First-principles data

crystal  space group  theory  result
L10 CrPt  P4/mmm, No. 123  r2SCAN  reflectance (450 nm) 67 %; reflectance (550 nm) 58 %; reflectance (633 nm) 48 %; reflectance (650 nm) 48 %
La5Ni2As (lanthanum nickel arsenide)  P2_1/m, No. 11  r2SCAN  volume 27.5 Å³/atom
Hf2AlN (hafnium aluminum nitride)  R-3m, No. 166  SevenNet-0 (machine-learned potential)  elastic constant C44 48.11 GPa; Poisson's ratio (Hill average) 0.351; longitudinal speed of sound in a polycrystal 4.628 km/s; transverse speed of sound in a polycrystal 2.219 km/s; elastic Debye temperature 295.2 K
ordered PbZr0.5Ti0.5O3  Cm, No. 8  r2SCAN  calculated least direct gap with spin-orbit coupling 3.00 eV
Nb-Mo-Cr compound Nb4Mo3Cr  P4/mmm, No. 123  r2SCAN  resistivity times mean free path along worst axis 12.5 ×10⁻¹⁶ Ω m²
Hf-Sn compound Hf2Sn  I4/mcm, No. 140  r2SCAN  lattice constant a 6.873 Å; lattice constant c 5.584 Å; density 11.98 g/cm³; mean distance to the nearest neighbour 2.866 Å; mean distance from Sn to its 10 nearest neighbours 2.933 Å
Cd8Be8O15Se  C2  r2SCANh  net moment 0.00 μB/atom
SrLaCuTe3 (strontium lanthanum copper telluride)  Pnma, No. 62  r2SCAN+rVV10  mean electron mass 0.61 m_e
BiSbTe3  R3m, No. 160  HSE06  band gap of a free layer in HSE06 1.24 eV
Cu2HgGeS4(110) with an antimony(0001) overlayer  -  r2SCAN+rVV10  shortest distance across 2.48 Å; interface dipole -0.98 eV
La2B4O9  P-1, No. 2  PBEsol, at the ground state's structure  estimated depth of Ce³⁺'s 5d level below the conduction band 0.84 eV
Cu2HgSiS4  Pmn21  HSE06  birefringence at 248 nm on HSE06's bands 0.119; refractive index at 248 nm on HSE06's bands 3.06